DFT results

| crystal | symmetry | case | method | remark | result |
|---|---|---|---|---|---|
| V2O5·3H2O | P1 | (001) surface | HSE06, with the vacuum from r²SCAN+rVV10 | - | HSE06 electron affinity of the most stable surface 7.31 eV |
| hexagonal GaTe | P63/mmc | interstitial H | HSE06 | - | (+1/-1) level relative to the valence band maximum 0.37 eV; (+1/-1) level's depth below the conduction band minimum 0.52 eV |
| β-PtO2 | Pnnm | - | r2SCAN | - | wavenumber ν̃ of the most intense IR line 676 cm-1; integrated intensity of the strongest infrared absorption band 341 km/mol; total infrared intensity 950 km/mol; wavenumber of the highest-lying longitudinal polar phonon 731 cm-1 |
| La2HfO5 | Pnma | - | r2SCAN | - | per-axis rms displacement of La atoms from equilibrium at 0 K 0.036 Å; per-axis rms displacement of Hf atoms from equilibrium at 0 K 0.028 Å; per-axis rms displacement of O atoms from equilibrium at 0 K 0.060 Å |
| Sc3RuAl3Sn2 | P-62m | Lu incorporated on the Sc sublattice, 1 out of 9 | HISS+SOC | - | mean density of states in a window of roughly ±0.4 eV centred on E_F 0.165 states/eV per atom |
| Sc4Sn2CN | P-3m1 | - | r2SCAN | - | relative increase in electrical resistivity with temperature at 300 K 0.38 % per K; electrical resistivity at 77 K 4.0 μΩ cm; resistivity of a 8 nm nanowire along the most favorable of the three axes at 300 K 25 μΩ cm; current-weighted MFP at 300 K 8.2 nm; transport relaxation time τ_tr (Drude model, 300 K) 11 fs; κ_el at 300 K from the Wiedemann–Franz relation 31 W/mK |
| corundum-type In2O3 | - | biaxially strained by -1.5% in the (11-20) plane | PBEsol | - | lowest zone-centre optic mode frequency (negative when imaginary) 123.7 cm-1 |
| TlCuS | P4/nmm | - | rVV10 | - | lowest zone-centre optic mode frequency (negative when imaginary) 31.11 cm-1 |
| V8Al4C3N | P-3m1 | - | r2SCAN | - | rigidity modulus 138 GPa; elastic modulus 332 GPa; Poisson's ratio 0.20; ρ_calc 5.00 g cm⁻³; bulk modulus under hydrostatic loading 187 GPa; universal anisotropy index A^U 0.10 |
| Wadsley–Roth Nb12WO33 | - | - | r2SCAN | - | cohesive energy E_c including the spin-orbit interaction 6.70 eV atom⁻¹ |
| DyPd2Ga | Pnma | - | r2SCAN | - | unscreened plasma energy of the conduction electrons 3.57 eV; lowest principal unscreened plasma frequency 2.96 eV; lowest plasmon frequency 12.72 eV; plasmonic quality factor −ε_1/ε_2 at 633 nm 0.13; total solar absorptance of an opaque surface 43 %; luminous transmittance T_lum for a 10 nm thin film 28 % |
| Nb2CN | P63/mmc | Cl substituting for C, 1 in 8 | PET-OMAD-S (machine-learned potential) | - | energy of substitution 0.67 eV |
| r-BS | - | F incorporated on the S sublattice, Δμ at the growth limit of lowest defect ΔH_f | r²SCAN+rVV10 with HSE06 band edges | - | defect formation energy of the +1 charge state for E_F at the valence band edge 2.42 eV; defect formation energy of the 0 charge state for E_F at the valence band edge 3.42 eV; defect formation energy of the -1 charge state for E_F at the valence band edge 5.47 eV |
| CrFePd6 | P4/mmm | - | r2SCAN | metallic, and in good metals electrons carry most of the heat | K/μ 2.77; v_l 4.92 km/s; transverse speed of sound 2.43 km/s; average sound velocity 2.72 km/s; Debye temperature θ_D 332 K; minimum phonon thermal conductivity 0.91 W/mK |
| Mg2ZnSe2S | Cmc21 | Al incorporated on the Mg sublattice, Δμ at the growth limit of lowest defect ΔH_f | r²SCAN with HSE06 band edges | - | defect formation energy of the +1 charge state for E_F at the valence band edge -2.07 eV; defect formation energy of the -1 charge state for E_F at the valence band edge 4.83 eV |
| ordered Hg0.75Cd0.25Se | Pmn21 | p-type transport | r²SCAN + spin-orbit coupling | The undoped crystal's own electrons and holes change the coefficient by 10 μV/K or more up to 10¹⁹ per cm³ at 300 K, up to 10²⁰ at 600 K and up to 10²⁰ at 900 K, and the second set's often at heavier doping and lower temperature too. Those values, of which some even have their sign reversed, hang on the gap, and on giving electrons and holes the same relaxation time. r2SCAN can close a real gap. HSE06 gives these bands a gap of 0.21 eV | Seebeck coefficient S at T = 300 K and doping concentration 1e+18 cm⁻³ -67 μV/K; Seebeck coefficient S at T = 300 K and doping concentration 1e+19 cm⁻³ 109 μV/K; Seebeck coefficient S at T = 300 K and doping concentration 1e+20 cm⁻³ 125 μV/K; Seebeck coefficient S at T = 300 K and doping concentration 1e+21 cm⁻³ 47 μV/K |